DFT results

Compound & Symmetry & Method & Electronic specific-heat coefficient γ [mJ/(mol K²)] \\
\hline
Zn3RhLa3Ge2 & P-62m, no. 189 & PBEsol+DMFT & 9.801 \\